monoclinic Sr4Sn2Sb3P (space group Cm) was studied in DFT (PBEsol), where its unit cell volume equals 639.9 Å³ and its number of formula units Z equals 2.
monoclinic Mg4La4N4SO3 (space group Cm) was studied in DFT (PBEsol), where its cell volume (32 atoms) equals 551.4 Å³.
triclinic FeNbCl6 (space group P-1) was studied in r2SCAN+U+rVV10, where its unit cell volume equals 179.4 Å³, its number of formula units Z equals 1 and its volume per atom equals 22.43 Å³.
tetragonal SrCuPF (space group P4/mmm) was studied in r2SCAN+rVV10, where its unit cell volume equals 265.1 Å³ and its number of atoms in the cell equals 16.